{"compound": "Hg3STe2", "space_group": "Imm2", "method": "WC", "unit cell volume [Å³]": 378.4, "number of formula units Z": 2}
{"compound": "AuMnSb", "space_group": "P4/nmm", "method": "AM05", "remark": "not the ground state", "conventional cell volume (Z = 2) [Å³]": 121.6, "volume per atom [Å³]": 20.26}
{"compound": "wurtzite GaN", "space_group": "P63mc", "method": "PBE", "unit cell volume (4 atoms) [Å³]": 47.00}
{"compound": "Ba4Fe3CrO8", "space_group": "P4/mmm", "method": "r2SCAN", "conventional cell volume (16 atoms) [Å³]": 249.0, "volume per atom [Å³]": 15.56}
{"compound": "Bi2SiN2O2", "space_group": "P-3m1", "method": "SCAN", "unit cell volume [Å³]": 117.9, "number of atoms in the cell": 7}
{"compound": "Na2LiBiF6", "space_group": "Pmn2_1", "method": "r²SCAN+rVV10", "volume of the conventional unit cell [Å³]": 257.2, "number of formula units Z": 2}
{"compound": "ZrWGe2Si2", "space_group": "P4mm", "method": "r2SCAN", "unit-cell volume [Å³]": 94.07, "number of formula units Z": 1}
{"compound": "YGaN2", "space_group": "R3m", "method": "HSE06", "unit-cell volume (hexagonal axes, 24 atoms) [Å³]": 351.6, "volume per atom [Å³]": 14.65}